At the r²SCAN shifted to the HSE06 gap level, PuZnF5 (space group No. 15) shows a refractive index at 589 nm for light polarized along b of 1.50, a n(589 nm) at 4° from c of 1.50 and a refractive index at 589 nm nearly parallel to a* of 1.53. At the r²SCAN shifted to the HSE06 gap level, V4Co5Sb5 (space group I-4) shows a real part of the refractive index at 589 nm with the electric field perpendicular to c of 6.42 and a refractive index along the c axis at 589 nm of 6.91.